Computed values

uranium silicide USi3 (Pm-3m, #221)
functional: PBEsol
C44: 128.9 GPa
Poisson's ratio (Hill): 0.196
longitudinal wave speed c_L in a polycrystal: 5.899 km/s
S-wave velocity of the polycrystalline material: 3.627 km/s
θ_D^el: 474.7 K